formula & symmetry & functional & result \\
\hline
KHCl$_2$ & I4/mcm, No. 140 & rev-vdW-DF2 & volume of the conventional unit cell 367.5 Å³; number of atoms in the cell 16 \\
MoWNb$_2$S$_8$ & Cm, No. 8 & PBE+D3(BJ) & unit-cell volume (24 atoms) 425.0 Å³; volume per atom 17.71 Å³ \\
W$_2$NbSe$_2$S$_4$ & R3m, No. 160 & r2SCAN+rVV10 & cell volume (hexagonal axes) 523.5 Å³; number of atoms in the cell 27 \\
NaCo2FeF8 & Cmmm & r2SCAN+U & volume of the conventional unit cell (24 atoms) 289.9 Å³ \\
magnesium indium telluride & I-4, No. 82 & r2SCANh & conventional cell volume (14 atoms) 504.3 Å³ \\
Al$_3$NiHf$_2$ & R-3m, No. 166 & SCAN & unit cell volume (hexagonal axes, Z = 3) 285.0 Å³; volume per atom 15.84 Å³ \\
Ga$_3$Cu$_2$ & P-3m1, No. 164 & DFT (PBEsol) & conventional cell volume 74.24 Å³; number of atoms in the cell 5; volume per atom 14.85 Å³ \\
Sn4SO7 & R3 & MACE-MPA-0 (machine-learned potential) & unit-cell volume (hexagonal axes, 36 atoms) 450.1 Å³ \\
ordered In$_{0.5}$Al$_{0.5}$Sb & P-4m2, No. 115 & DFT (PBE) & unit cell volume (4 atoms) 133.3 Å³ \\
Sn$_2$Ca$_4$SeO$_7$ & Pm, No. 6 & DFT (LDA) & unit cell volume (14 atoms) 195.3 Å³ \\
FeW$_2$B$_2$ & P4/mbm, No. 127 & DFT (r2SCAN) & unit-cell volume 105.2 Å³; number of atoms in the cell 10 \\
In$_3$Al$_3$SbAs$_5$ & Cm, No. 8 & BEEF-vdW & cell volume V (Z = 2) 684.1 Å³ \\